DFT-r2SCAN predicts that scandium palladium phosphide (ScPdP) (F-43m) has a lowest optical phonon frequency at Γ (imaginary shown as negative) of 218.1 cm⁻¹, an isotropic average of the lattice thermal conductivity tensor at 300 K of 12.47 W/m-K and an orientation-averaged phonon thermal conductivity at 300 K for isotopically pure material of 13.35 W/m-K.
DFT-HSE06 gives D022 tantalum trialuminide a lowest optical phonon frequency at Γ (imaginary shown as negative) of 165.2 cm⁻¹.
DFT-PBEsol gives vanadium telluride (V3Te) (Pm-3m) a lowest optical phonon frequency at Γ (imaginary shown as negative) of 133.6 cm⁻¹.
SevenNet-l3i5 (machine-learned potential) predicts that manganese aluminum (Pm-3m) (+1% biaxial strain in the (111) plane) has a lowest optical phonon frequency at Γ (imaginary shown as negative) of 292.9 cm⁻¹.